Computed values

1. tetragonal Co1 P2 Y1 (I-4m2, #119): PBEsol+DMFT electronic heat capacity coefficient γ 8.672 mJ/(mol K²)
2. monoclinic As4 V1 (C2/c, #15): PBEsol+DMFT electronic heat capacity coefficient γ 11.375 mJ/(mol K²)
3. trigonal Ba1 Ca1 Mg2 Sn2 (P-3m1, #164): r²SCAN energy above hull 36 meV/atom, cohesive energy 2.98 eV/atom, states at Fermi level 0.13 per eV per atom, unenhanced Sommerfeld coefficient 1.86 mJ/(mol K²), density 4.24 g/cm³, formation energy with spin-orbit coupling -0.640 eV/atom
4. tetragonal Co1 N1 Sr1 (P42/mmc, #131): r²SCAN energy above hull 10 meV/atom, cohesive energy 4.35 eV/atom, states at Fermi level 0.06 per eV per atom, unenhanced Sommerfeld coefficient 0.39 mJ/(mol K²), density 5.26 g/cm³
5. orthorhombic Al1 Ca2 Li1 Si2 (Ibam, #72): r²SCAN energy above hull 0.0 meV/atom, cohesive energy 3.62 eV/atom, states at Fermi level 0.08 per eV per atom, unenhanced Sommerfeld coefficient 1.08 mJ/(mol K²), density 2.22 g/cm³
6. tetragonal Co2 K1 Se2 (I4/mmm, #139): PBEsol+DMFT electronic heat capacity coefficient γ 38.945 mJ/(mol K²)
7. tetragonal PdO (P42/mmc): r²SCAN isochoric heat capacity (50 K) 6.4 J/(mol K), isochoric heat capacity (100 K) 16.6 J/(mol K), isochoric heat capacity (200 K) 30.2 J/(mol K), isochoric heat capacity (298 K) 38.2 J/(mol K), isochoric heat capacity (600 K) 46.4 J/(mol K), isochoric heat capacity (1000 K) 48.6 J/(mol K) [observed: heat capacity 31.4 J/(mol K) (298 K)]
8. chalcopyrite cadmium germanium phosphide (CdGeP2): r2SCAN, quasi-harmonic to first order, at constant pressure, with the electrons' part, if any heat capacity at constant pressure at 300 K by r2SCAN 89.6 J/(mol K)
9. tetragonal B2 Fe4 Mn1 Si1 (I4/mcm, #140): r²SCAN vibrational entropy (50 K) 4.0 J/(mol K), vibrational entropy (100 K) 28.8 J/(mol K), vibrational entropy (200 K) 95.2 J/(mol K), vibrational entropy (298 K) 153.6 J/(mol K), vibrational entropy (600 K) 277.6 J/(mol K), vibrational entropy (1000 K) 376.0 J/(mol K)
10. cubic Ta1 Zn3 (Pm-3m, #221): r2SCAN, harmonic, at constant volume harmonic heat capacity at 298 K by r2SCAN 94.8 J/(mol K)
11. monoclinic Ir2 Ni3 Rh4 (C2/m, #12): r²SCAN energy above hull 36 meV/atom, cohesive energy 5.53 eV/atom, states at Fermi level 1.19 per eV per atom, unenhanced Sommerfeld coefficient 25.20 mJ/(mol K²), density 13.87 g/cm³, formation energy with spin-orbit coupling 0.011 eV/atom
12. rhombohedral Ga1 Pt1 Rh2 Sc4 (R-3m, #166): r²SCAN energy above hull 54 meV/atom, cohesive energy 5.44 eV/atom, states at Fermi level 0.47 per eV per atom, unenhanced Sommerfeld coefficient 8.80 mJ/(mol K²), density 7.76 g/cm³, formation energy with spin-orbit coupling -0.996 eV/atom